crystal  space group  theory  remark  result
AgPb₂Zn₂GaW₂O₁₂  Pm  r²SCAN+U  -  unit cell volume (Z = 1) 300.4 Å³
LaNiSb  P6₃/mmc  r²SCAN+rVV10  -  unit cell volume 141.1 Å³; number of formula units Z 2
NaSbS₂  R-3m  rev-vdW-DF2  -  unit cell volume (hexagonal axes, Z = 3) 272.7 Å³
LaTl₂  P6₃/mmc  RPBE  -  unit cell volume (6 atoms) 193.9 Å³
ordered In₀.₈Al₀.₂As  Cm  r2SCAN  -  unit cell volume 544.5 Å³; number of atoms in the cell 20
LiCrO₂  C2/m  r2SCAN  -  unit cell volume 69.40 Å³; number of formula units Z 2; volume per atom 8.675 Å³
SrZrF₆  Cmme  r²SCAN+D3(BJ)  -  unit cell volume 436.9 Å³; number of atoms in the cell 32; volume per atom 13.65 Å³
TbHf4N6  Cmcm  r2SCAN  -  unit cell volume (Z = 4) 546.9 Å³; volume per atom 12.43 Å³
LaLuS₂  P4/mmm  PBE  -  unit cell volume (Z = 1) 91.20 Å³; volume per atom 22.80 Å³
NaAcPb₂S₄  Cccm  PET-OMat-S+D3(BJ) (machine-learned potential)  -  unit cell volume (Z = 4) 829.5 Å³
LaCu2P2  I4/mmm  HSE06  -  unit cell volume 169.7 Å³; number of atoms in the cell 10
Mg₂Cd₂ZnHgTe₆  P1  PET-OMAD-S (machine-learned potential)  -  unit cell volume 789.3 Å³; number of atoms in the cell 24; volume per atom 32.89 Å³
GaTi₁₇O₃₆  Cmmm  r2SCAN  -  unit cell volume (Z = 2) 1123 Å³
Cs2RbScF6  Fm-3m  BLYP  -  unit cell volume (40 atoms) 859.9 Å³; volume per atom 21.50 Å³
beta-tin Si  I41/amd  GFN1-xTB (tight binding)  -  unit cell volume 67.27 Å³; number of atoms in the cell 4; volume per atom 16.82 Å³
BaSb₂O₆  C2/m  HISS  -  unit cell volume (Z = 2) 284.0 Å³
zinc-blende BeSe  F-43m  LAK  -  unit cell volume 140.7 Å³; number of atoms in the cell 8; volume per atom 17.58 Å³
brucite MgH2O2  P-3m1  MACE-MPA-0+D3(BJ) (machine-learned potential)  -  unit cell volume 39.97 Å³; number of formula units Z 1
CoCuPd₈  Cmmm  EAM (force field)  -  unit cell volume (Z = 2) 283.3 Å³
LaNiSi  Fdd2  PBEsol  -  unit cell volume 473.4 Å³; number of atoms in the cell 24
GeHf₅N₈  F-43m  PET-OMAD-S (machine-learned potential)  -  unit cell volume 699.7 Å³; number of formula units Z 4
WMoN₂  Pmm2  PBE  -  unit cell volume 41.20 Å³; number of formula units Z 1
TaP  I4₁md  SevenNet-l3i5 (machine-learned potential)  -  unit cell volume (Z = 4) 127.5 Å³
Ba3CS  C2/m  r2SCAN  -  unit cell volume 752.6 Å³; number of atoms in the cell 20
PtPd₂Ni₃Si₃  Pm  MACE-MPA-0 (machine-learned potential)  -  unit cell volume 118.0 Å³; number of atoms in the cell 9; volume per atom 13.11 Å³
SrIrNi  Imma  vdW-DF3-opt1  -  unit cell volume (Z = 4) 210.0 Å³
Ag3Hg  Pm-3m  PBEsol  -  unit cell volume (Z = 1) 70.48 Å³
Cu₃PAs  P-6m2  PET-OMAD-S (machine-learned potential)  -  unit cell volume (Z = 1) 83.57 Å³
Ti₃Rh₆Fe₂Co  C2/m  r2SCAN  doubtful  unit cell volume (Z = 2) 330.9 Å³
NbFe₆P₄  P-6m2  r2SCAN  -  unit cell volume (11 atoms) 129.0 Å³
Pb₂SnSTe₂  P3m1  HSE06  -  unit cell volume 186.4 Å³; number of formula units Z 1
CoPd₅  R32  r2SCAN  -  unit cell volume (hexagonal axes, Z = 3) 262.8 Å³; volume per atom 14.60 Å³